## Tl₃ErBi₂Se₆ (space group #12)
r2SCAN+rVV10 results
mean electron effective mass: 0.27 m_e